Computed values

r2SCAN+D3(BJ) gives La4Se3OAt4 (space group Cm) a ⟨d⟩ from the O site to its 4 NNs of 2.700 Å.